Calculated properties

Tc6Re8W9Ti9 [Fm-3m]; GGA-PBEsol; unit cell volume (Z = 4) 1912 Å³